Simulation summary

PET-OMAD-S (machine-learned potential) predicts that Ga2Al2SbAs3 (space group P-4m2) has a unit cell volume of 194.4 Å³ and a number of formula units Z of 1.